r2SCAN with HSE06 band edges predicts that Cl replacing Se in RuPSe [P2₁/c] has an unpaired electron count at charge +1 of 0.00, an unpaired electron count at charge 0 of 1 and an unpaired electron count at charge -1 of 0.00. r2SCAN with HSE06 band edges gives interstitial H in α-AlCuCl₄ an unpaired electron count at charge +1 of 0.00, an unpaired electron count at charge 0 of 1 and an unpaired electron count at charge -1 of 0.00. r2SCAN+rVV10 with HSE06 band edges predicts that Ni on Sn's site in K3Na2SnP3 [Cmce] has an unpaired electron count at charge +1 of 1 and an unpaired electron count at charge -1 of 3. r2SCAN with HSE06 band edges predicts that a S monovacancy in AlCuSeS [I2₁2₁2₁] has an unpaired electron count at charge +2 of 0.00, an unpaired electron count at charge 0 of 0.00, an unpaired electron count at charge -1 of 1 and an unpaired electron count at charge -2 of 0.00. r2SCAN+rVV10 with HSE06 band edges predicts that N replacing P in BaP₄Te₂ [Pnma] (crystallographic site 8d, x/a = 0.07, y/b = 0.01, z/c = 0.46) (remark: further charges may be stable) has an unpaired electron count at charge +1 of 1, an unpaired electron count at charge 0 of 0.00 and an unpaired electron count at charge -2 of 0.00. r2SCAN+rVV10 with HSE06 band edges gives Sb replacing Se in Ga₂TeSe₄ [I4/m] an unpaired electron count at charge +1 of 0.00, an unpaired electron count at charge 0 of 1 and an unpaired electron count at charge -1 of 0.00. r2SCAN with HSE06 band edges gives Mn replacing Al in chalcopyrite AlAgSe₂ [I4̄2d] (remark: further charges may be stable) an unpaired electron count at charge 0 of 4 and an unpaired electron count at charge -1 of 5. r2SCAN with HSE06 band edges predicts that interstitial H in MgCu₂SiSeS₃ [Cm] has an unpaired electron count at charge +1 of 0.00, an unpaired electron count at charge 0 of 1 and an unpaired electron count at charge -1 of 0.00. r2SCAN with HSE06 band edges predicts that Mn on Al's site in Al5As3S3 [Pmm2] (site 2h at 0.5 0.18 0.5) has an unpaired electron count at charge +1 of 3, an unpaired electron count at charge 0 of 4 and an unpaired electron count at charge -1 of 5. r2SCAN+rVV10 with HSE06 band edges predicts that a Te monovacancy in copper indium titanium telluride (Cu₃InTiTe₄) [P2₁/m] (2e site (0.53, 0.25, 0.53)) (remark: By its imaginary polar vibration the perfect crystal would distort at 0 K, and these numbers are for the undistorted form) has an unpaired electron count at charge +2 of 0.00, an unpaired electron count at charge +1 of 1 and an unpaired electron count at charge 0 of 0.00. r2SCAN with HSE06 band edges gives a N monovacancy in strontium beryllium nitride (SrBe₂N₂) [I4/mcm] (remark: further charges may be stable) an unpaired electron count at charge +3 of 0.00, an unpaired electron count at charge +2 of 1 and an unpaired electron count at charge +1 of 0.00. r2SCAN with HSE06 band edges gives a Ge-on-At antisite in GeAt₄O₁₂ [P1̄] (site multiplicity 2, Wyckoff letter i, coordinates 0.01, 0.72, 0.33) an unpaired electron count at charge +1 of 0.00, an unpaired electron count at charge -1 of 0.00, an unpaired electron count at charge -2 of 1 and an unpaired electron count at charge -3 of 0.00. r2SCAN with HSE06 band edges gives Ru replacing Ti in rhombohedral TiBaO₃ [R3m] (remark: further charges may be stable) an unpaired electron count at charge +4 of 0.00, an unpaired electron count at charge +3 of 1, an unpaired electron count at charge +2 of 2, an unpaired electron count at charge +1 of 3, an unpaired electron count at charge 0 of 2 and an unpaired electron count at charge -1 of 1. r2SCAN with HSE06 band edges gives vanadium replacing Al in Ruddlesden-Popper Al₂La₂SrO₇ [I4/mmm] an unpaired electron count at charge +2 of 0.00, an unpaired electron count at charge +1 of 1 and an unpaired electron count at charge 0 of 2. r2SCAN with HSE06 band edges predicts that a native Hf interstitial in hafnium titanium oxide (HfTiO₄) [P2/c] has an unpaired electron count at charge +4 of 0.00, an unpaired electron count at charge +3 of 1, an unpaired electron count at charge +2 of 0.00, an unpaired electron count at charge +1 of 1 and an unpaired electron count at charge 0 of 0.00. r2SCAN with HSE06 band edges gives Se replacing O in zinc indium gallium oxide (ZnInGaO₄) [R3m] (on the 3a site, fractional coordinates 0, 0, 0.36) (remark: further charges may be stable) an unpaired electron count at charge +4 of 0.00, an unpaired electron count at charge +2 of 0.00, an unpaired electron count at charge +1 of 1 and an unpaired electron count at charge 0 of 0.00. r2SCAN+rVV10 with HSE06 band edges gives interstitial H in 2H-MoSeS an unpaired electron count at charge +1 of 0.00, an unpaired electron count at charge 0 of 1 and an unpaired electron count at charge -1 of 0.00. r2SCAN+rVV10 with HSE06 band edges predicts that Li on Mg's site in MgZnSe2 [P3m1] (remark: further charges may be stable) has an unpaired electron count at charge 0 of 1 and an unpaired electron count at charge -1 of 0.00. r2SCAN with HSE06 band edges predicts that B vacancy in Ag3BO3 [R-3c] has an unpaired electron count at charge +2 of 1, an unpaired electron count at charge +1 of 2, an unpaired electron count at charge 0 of 1, an unpaired electron count at charge -1 of 0.00, an unpaired electron count at charge -2 of 1 and an unpaired electron count at charge -3 of 0.00. r2SCAN with HSE06 band edges predicts that Be replacing B in YBS₃O₁₂ [C2/c] (remark: further charges may be stable) has an unpaired electron count at charge 0 of 1 and an unpaired electron count at charge -1 of 0.00. r2SCAN with HSE06 band edges gives Al replacing Si in AgLa₃SiSe₇ [P6₃] (remark: further charges may be stable) an unpaired electron count at charge 0 of 1 and an unpaired electron count at charge -1 of 0.00. r2SCAN with HSE06 band edges predicts that Ni replacing Nb in tin niobium oxide (SnNb₂O₆) [C2/c] has an unpaired electron count at charge -2 of 3 and an unpaired electron count at charge -3 of 2. r2SCAN with HSE06 band edges gives a Zn monovacancy in magnesium zinc sulfide (MgZnS₂) [Pmc2₁] (remark: further charges may be stable) an unpaired electron count at charge +3 of 1, an unpaired electron count at charge +2 of 0.00, an unpaired electron count at charge 0 of 0.00, an unpaired electron count at charge -1 of 1 and an unpaired electron count at charge -2 of 0.00. r2SCAN with HSE06 band edges predicts that interstitial Zn in Bi6ZnO7(PO4)2 [C2] has an unpaired electron count at charge +2 of 0.00, an unpaired electron count at charge +1 of 1 and an unpaired electron count at charge 0 of 0.00.